formula; space group; theory; remark; result
NaO6TeV; #46; r2SCAN+U; -; "unit-cell volume 520.9 Å³; number of atoms in the cell 36"
InO3Sb; #160; LDA; -; "unit cell volume (hexagonal axes) 229.8 Å³; number of formula units Z 3"
fluoroperovskite caesium calcium fluoride; -; PET-MAD-S 1.6 (machine-learned potential); -; "unit cell volume 92.12 Å³; number of atoms in the cell 5; volume per atom 18.42 Å³"
TiV3N2; Imma; GFN1-xTB (tight binding); -; "cell volume V (Z = 4) 248.9 Å³; volume per atom 10.37 Å³"
Zn3TeO6; R-3; HSE06; -; "conventional cell volume (hexagonal axes, Z = 6) 676.8 Å³; volume per atom 11.28 Å³"
monoclinic divanadium trioxide; -; r2SCAN+U; -; "unit cell volume 203.2 Å³; number of formula units Z 4; volume per atom 10.16 Å³"
Ga3Sc4BN8; P3m1; PBEsol; -; unit cell volume (Z = 1) 194.5 Å³
Mo2S3Se; P3m1; PBE+D3(BJ); -; "conventional cell volume 107.2 Å³; number of formula units Z 1"
Mn4O9P2; #62; PBEsol; -; "unit cell volume (60 atoms) 761.6 Å³; volume per atom 12.69 Å³"
HfPt3Sb2Sc2Sn; #119; r2SCAN+rVV10; -; "cell volume (Z = 2) 380.3 Å³; volume per atom 21.13 Å³"
Hf11Mo; #71; SOGGA11; -; volume of the conventional unit cell (Z = 2) 546.5 Å³
FePSe; #14; r²SCAN; -; "cell volume V (12 atoms) 174.5 Å³; volume per atom 14.54 Å³"
AuBa2La; #59; PET-OMat-S (machine-learned potential); -; conventional cell volume (Z = 2) 361.2 Å³
BiCd2PRb2; #99; r²SCAN; -; "unit-cell volume 191.4 Å³; number of formula units Z 1"
C2HfW2; #166; r²SCAN; -; "unit cell volume (hexagonal axes) 185.0 Å³; number of atoms in the cell 15"
CdPb4Se5; #71; PBEsol; -; unit-cell volume (Z = 2) 544.4 Å³
Na2TaBiO6; R3; PET-OMat-S (machine-learned potential); -; "volume of the unit cell (hexagonal axes) 387.9 Å³; number of atoms in the cell 30"
copper cadmium tin sulphide; #42; r2SCAN+rVV10; -; "cell volume 669.1 Å³; number of formula units Z 4"
Al4CO4; Cmc21; PET-OMat-S (machine-learned potential); -; "volume of the conventional unit cell (Z = 4) 456.9 Å³; volume per atom 12.69 Å³"
Fe5Ni; P4/mmm; HSE06; not the ground state; "unit-cell volume 74.18 Å³; number of formula units Z 1; volume per atom 12.36 Å³"
AuCo2LiO4; #12; PBEsol; -; "cell volume V 164.0 Å³; number of formula units Z 2"
BaO6ThTi2; #2; r2SCAN+U; -; conventional cell volume (Z = 2) 260.8 Å³
AlPt3; #221; MEAM (force field); -; unit cell volume (4 atoms) 57.93 Å³
CGe3Si8; #156; PBEsol; -; unit-cell volume (12 atoms) 227.8 Å³